We ran r²SCAN+SOC on KBi(IO₃)₃(OH) (P-1, triclinic) and found that its valence spin splitting is 0.00 meV, its valence spin splitting coefficient α is 0.00 eV Å, its conduction spin splitting is 0.00 meV and its conduction spin splitting coefficient α is 0.00 eV Å.
When KP₄N₇ (Pmn2₁, orthorhombic) is calculated with r²SCAN+SOC, the valence spin splitting is 0.00 meV and the conduction spin splitting is 0.00 meV.
We ran r²SCAN+SOC on Ca₂ZnPN (P2₁/m, monoclinic) and found that its valence spin splitting is 0.00 meV, its valence spin splitting coefficient α is 0.00 eV Å, its conduction spin splitting is 0.00 meV and its conduction spin splitting coefficient α is 0.00 eV Å.
When K2Tl2OsO6 (C2/m) is calculated with r²SCAN+SOC, the valence spin splitting is 0.00 meV, the valence spin splitting coefficient α is 0.00 eV Å, the conduction spin splitting is 0.00 meV and the conduction spin splitting coefficient α is 0.00 eV Å.
When RbCuCdSe2 (Cmme) is calculated with r²SCAN+SOC, the valence spin splitting is 0.00 meV, the valence spin splitting coefficient α is 0.00 eV Å, the conduction spin splitting is 0.00 meV and the conduction spin splitting coefficient α is 0.00 eV Å.
When the rubidium lithium niobium oxide RbLi₆NbO₆ (R-3m, rhombohedral) is calculated with r²SCAN+SOC, the valence spin splitting is 0.00 meV, the valence spin splitting coefficient α is 0.00 eV Å, the conduction spin splitting is 0.00 meV and the conduction spin splitting coefficient α is 0.00 eV Å.
When NaLiP2O6 (C2/c) is calculated with r²SCAN+SOC, the valence spin splitting is 0.00 meV, the valence spin splitting coefficient α is 0.00 eV Å, the conduction spin splitting is 0.00 meV and the conduction spin splitting coefficient α is 0.00 eV Å.
We ran r²SCAN+SOC on AcTeF (P63/mmc) and found that its valence spin splitting is 0.00 meV, its valence spin splitting coefficient α is 0.00 eV Å, its conduction spin splitting is 0.00 meV and its conduction spin splitting coefficient α is 0.00 eV Å.
When the lead titanium oxide PbTi₂O₅ (Pmmn, orthorhombic) is calculated with r²SCAN+SOC, the valence spin splitting is 0.00 meV, the valence spin splitting coefficient α is 0.00 eV Å, the conduction spin splitting is 0.00 meV and the conduction spin splitting coefficient α is 0.00 eV Å.
We ran r²SCAN+SOC on NaLa2InSe4 (P2/m) and found that its valence spin splitting is 0.00 meV, its valence spin splitting coefficient α is 0.00 eV Å, its conduction spin splitting is 0.00 meV and its conduction spin splitting coefficient α is 0.00 eV Å.
We ran r²SCAN+SOC on Cs₂Pb₂Te₂Se (C2/m, monoclinic) and found that its valence spin splitting is 0.00 meV, its valence spin splitting coefficient α is 0.00 eV Å, its conduction spin splitting is 0.00 meV and its conduction spin splitting coefficient α is 0.00 eV Å.
We ran r²SCAN+SOC on the sodium lithium iron hydride Na₃LiFeH₆ (R-3m, rhombohedral) and found that its valence spin splitting is 0.00 meV, its valence spin splitting coefficient α is 0.00 eV Å, its conduction spin splitting is 0.00 meV and its conduction spin splitting coefficient α is 0.00 eV Å.